## WC-type ZrTe
PET-OMAD-S (machine-learned potential) results
conventional cell volume: 46.80 Å³
number of atoms in the cell: 2

## Ba7Se5S in Cmcm
r2SCAN+rVV10 results
conventional cell volume: 1912 Å³
number of atoms in the cell: 52

## La1 Li1 O2 in P4/nmm, no. 129
DFT-PBEsol results
conventional cell volume (Z = 2): 113.7 Å³
volume per atom: 14.21 Å³

## Si1 Ti1 W1 in P-62m, no. 189
DFT-PBEsol results
conventional cell volume (9 atoms): 133.0 Å³